Calculated properties

We ran HSE06 hybrid DFT on Cu2Sb-type AlGeMn (+2% biaxial strain in the (110) plane, other dimensions held) and found that its DOS within ~0.2 eV of E_F is 0.249 states/eV per atom, its electron spin polarization in an energy window around E_F is -1.54 % and its highest spin moment of any atom is 3.942 Bohr magnetons. Measurements on unstrained AlGeMn (Cu2Sb type, P4/nmm) find an ordered moment of 1.7 μB (for Mn, M(I) site).
When Cd4SSe4Sn (No. 160) is calculated with rVV10, the DOS within ~0.2 eV of E_F is 0.119 states/eV per atom.
We ran optB88-vdW on Ti2Fe (I4/mmm) (+1% biaxial strain in the (110) plane) and found that its DOS within ~0.2 eV of E_F is 1.182 states/eV per atom and its average Fermi velocity is 2.453 10⁵ m/s.
When Cu2Mg2O5Zn (No. 44) is calculated with TM (remark: doubtful: the cell isn't fully relaxed), the DOS within ~0.2 eV of E_F is 0.265 states/eV per atom, the electron spin polarization in an energy window around E_F is -85.73 % and the highest spin moment of any atom is 0.613 Bohr magnetons.
When GaHfPt2 (No. 194) (+0.75% biaxial strain in the (11-20) plane) is calculated with SCAN+rVV10, the DOS within ~0.2 eV of E_F is 0.355 states/eV per atom, the elastic strain energy is 2.068 meV/atom and the avg. in-plane stress (+ = tension) is 2.574 GPa.
We ran BEEF-vdW on NbPd2Ti3 (No. 123) and found that its DOS within ~0.2 eV of E_F is 1.359 states/eV per atom.
We ran BEEF-vdW on Nb5Sb (No. 65) (on the lattice of Nb5Bi) and found that its DOS within ~0.2 eV of E_F is 0.877 states/eV per atom.
We ran MS2 on AuBiIn2Sn (No. 156) and found that its DOS within ~0.2 eV of E_F is 0.490 states/eV per atom.
When Ti3Hf3C4 (P3m1) (on the lattice of Ti3V3C4) is calculated with HSE06 hybrid DFT, the DOS within ~0.2 eV of E_F is 0.201 states/eV per atom.
When Ag9Cu (No. 12) (at 8 GPa) is calculated with optPBE-vdW, the DOS within ~0.2 eV of E_F is 0.241 states/eV per atom.
We ran vdW-DF2 on Ni2Sc2Si (No. 71) and found that its DOS within ~0.2 eV of E_F is 0.860 states/eV per atom.
We ran DFT-LDA on S3TaTeZr (No. 156) (on the lattice of TaMoS3Te) and found that its DOS within ~0.2 eV of E_F is 0.793 states/eV per atom.